[LDA] rhombohedral Lu₂YAlO₆ (space group R3̄): unit cell volume (hexagonal axes) = 356.5 Å³, number of atoms in the cell = 30